1. HfTiV2O8 (space group Cm): DFT (PBEsol) unit cell volume (24 atoms) 292.6 Å³
2. Zr4FeNiAs2 (space group Pm): hybrid DFT (HSE06) unit cell volume (8 atoms) 140.1 Å³
3. ZrTi3Se12 (space group Cm): HSE06+D3 unit cell volume (32 atoms) 713.1 Å³
4. SrMgAl4 (space group P6/mmm): hybrid DFT (HSE06) unit cell volume 134.3 Å³, number of formula units Z 1
5. Ca5Ni2O9 (space group P321): r2SCAN+U+rVV10 unit cell volume (Z = 3) 555.8 Å³, volume per atom 11.58 Å³
6. CsKCa2As2 (space group P4mm): r2SCAN+rVV10 unit cell volume 208.4 Å³, number of formula units Z 1, volume per atom 34.73 Å³
7. Li6PO5Cl (space group F-43m): DFT (LDA) unit cell volume 526.2 Å³, number of atoms in the cell 52, volume per atom 10.12 Å³
8. MnTiTe2 (manganese titanium telluride) (space group P21/c, monoclinic): r2SCAN+rVV10 unit cell volume (Z = 4) 412.5 Å³, volume per atom 25.78 Å³
9. intermetallic La5DyAl2 (space group P21/m, monoclinic): DFT (r2SCAN) unit cell volume 486.1 Å³, number of formula units Z 2
10. SrLa3Pd4As4 (space group C2/m): hybrid DFT (HSE06) unit cell volume (24 atoms) 541.6 Å³
11. Nb4Pd4Si3Ge (space group Pm, monoclinic): DFT (PBEsol) unit cell volume 180.0 Å³, number of formula units Z 1
12. RhCu3H (rhodium copper hydride) (space group C2/m, monoclinic): DFT (r2SCAN) unit cell volume 412.0 Å³, number of atoms in the cell 40, volume per atom 10.30 Å³
13. intermetallic Zr3Ga (space group I4/mmm, tetragonal): DFT (r2SCAN) unit cell volume (Z = 2) 166.3 Å³, volume per atom 20.79 Å³
14. Hf3Ta2O11 (hafnium tantalum oxide) (space group P-1, triclinic): DFT (r2SCAN) unit cell volume (Z = 1) 181.1 Å³
15. Li2RbPS4 (space group I-42m, tetragonal): DFT (PBEsol) unit cell volume (Z = 2) 349.6 Å³
16. Cu3Au-type Pd3Pb: revPBE unit cell volume 70.96 Å³, number of formula units Z 1
17. rock-salt LaS (space group Fm-3m, cubic): DFT (PBE) unit cell volume 203.9 Å³, number of formula units Z 4
18. ScIn2 (space group Pnma): DFT (r2SCAN) unit cell volume 275.3 Å³, number of atoms in the cell 12, volume per atom 22.94 Å³
19. Al2SiO5 (space group Cmcm, orthorhombic): DFT (LDA) unit cell volume (32 atoms) 290.7 Å³
20. PbGe5C2 (space group Pmm2): DFT (PBEsol) unit cell volume (Z = 1) 148.8 Å³, volume per atom 18.61 Å³
21. intermetallic Li3Ag4Zn2 (space group P-3m1, trigonal): DFT (r2SCAN) unit cell volume (Z = 1) 138.4 Å³
22. Ge-I: GFN1-xTB (tight binding) unit cell volume (8 atoms) 195.1 Å³
23. Pt5Sn (space group C2/m): PET-OMat-S (machine-learned potential) (remark: doubtful: it relaxed to a cell whose proportions differ from the given one's by over 8%) unit cell volume 197.4 Å³, number of atoms in the cell 12
24. Mg2Si2C2O3 (space group P-3m1): DFT (r2SCAN) unit cell volume 87.57 Å³, number of atoms in the cell 9
25. Zn2SnSe2S2 (space group C2, monoclinic): M06-SX unit cell volume (14 atoms) 333.6 Å³
26. HfSSe (space group P3m1, trigonal): PET-MAD-S 1.6+D3(BJ) (machine-learned potential) unit cell volume 70.80 Å³, number of formula units Z 1
27. HfZrCrN3 (hafnium zirconium chromium nitride) (space group Imm2, orthorhombic): SevenNet-l3i5 (machine-learned potential) unit cell volume (12 atoms) 132.6 Å³, volume per atom 11.05 Å³
28. ScTe2 (scandium telluride) (space group P-3m1, trigonal): r2SCAN+rVV10 unit cell volume 91.02 Å³, number of formula units Z 1
29. AgF3 (space group Pnma): DFT (PBEsol) unit cell volume (16 atoms) 258.4 Å³
30. BeFe2O4 (beryllium iron oxide) (space group Pnma, orthorhombic): r2SCAN+U unit cell volume (28 atoms) 264.3 Å³
31. TaFeP (tantalum iron phosphide) (space group Pnma, orthorhombic): DFT (LDA) unit cell volume (12 atoms) 145.3 Å³
32. Zn3Al (space group Cmmm): DFT (r2SCAN) unit cell volume 118.8 Å³, number of formula units Z 2